Computed values

Y4SnPTe2 in P2/m, monoclinic by r2SCAN+rVV10 → energy above hull (E_hull) 37 meV atom⁻¹, E_coh per atom 5.21 eV atom⁻¹, N(EF) 0.28 per eV per atom, unrenormalised electronic heat capacity coefficient 5.28 mJ/(mol K²), calculated density 5.69 g/cm3, heat of formation with spin-orbit effects included -1.529 eV atom⁻¹
Ag6BiCl12 in R-3, rhombohedral by r2SCAN+rVV10 → energy above hull (E_hull) 64 meV atom⁻¹, E_coh per atom 2.66 eV atom⁻¹, N(EF) 0.60 per eV per atom, unrenormalised electronic heat capacity coefficient 27.0 mJ/(mol K²), calculated density 4.18 g/cm3, heat of formation with spin-orbit effects included -0.678 eV atom⁻¹
BaCoGe in P4/nmm, tetragonal by r2SCAN+rVV10 → energy above hull (E_hull) 137 meV atom⁻¹, E_coh per atom 4.12 eV atom⁻¹, N(EF) 0.49 per eV per atom, unrenormalised electronic heat capacity coefficient 3.45 mJ/(mol K²), calculated density 5.36 g/cm3
ZrTiZnGa in I-4m2 by r2SCAN → energy above hull (E_hull) 80 meV atom⁻¹, E_coh per atom 4.09 eV atom⁻¹, N(EF) 0.56 per eV per atom, unrenormalised electronic heat capacity coefficient 5.24 mJ/(mol K²), calculated density 6.69 g/cm3
LaYMg2Ni8 in R3m, rhombohedral by r2SCAN → energy above hull (E_hull) 0.0 meV atom⁻¹, E_coh per atom 4.35 eV atom⁻¹, N(EF) 0.58 per eV per atom, unrenormalised electronic heat capacity coefficient 16.4 mJ/(mol K²), calculated density 7.19 g/cm3
Zr4RhPd3 in Pm by r2SCAN → energy above hull (E_hull) 1 meV atom⁻¹, E_coh per atom 5.79 eV atom⁻¹, N(EF) 0.69 per eV per atom, unrenormalised electronic heat capacity coefficient 13.12 mJ/(mol K²), calculated density 8.70 g/cm3
ScZr2PdCu2Al3 in Amm2, orthorhombic by r2SCAN → energy above hull (E_hull) 9 meV atom⁻¹, E_coh per atom 4.84 eV atom⁻¹, N(EF) 0.61 per eV per atom, unrenormalised electronic heat capacity coefficient 12.96 mJ/(mol K²), calculated density 5.91 g/cm3
Nb3Be3Ga2 in Cmcm, orthorhombic by r2SCAN → energy above hull (E_hull) 18 meV atom⁻¹, E_coh per atom 4.91 eV atom⁻¹, N(EF) 0.28 per eV per atom, unrenormalised electronic heat capacity coefficient 5.28 mJ/(mol K²), calculated density 6.89 g/cm3